Calculated properties

According to DFT (r2SCAN), europium gadolinium copper oxide (EuGdCuO4) (space group No. 107) has an electron density of states mass of 2.6 m_e, an effective density of conduction states at 300 K of 1e+20 per cm³, a distance to the next conduction band of its spin of 0.22 eV, a hole mass of 0.79 m_e, a hole density of states mass of 2.3 m_e and an effective density of valence states at 300 K of 8.9e+19 per cm³.